[DFT (LDA)] Bi1 Ge1 Sb1 Se4 [I-4m2]: cell volume V = 360.9 Å³, number of atoms in the cell = 14
[PBE+U] HgVF4 [I41md]: conventional cell volume = 387.4 Å³, number of atoms in the cell = 24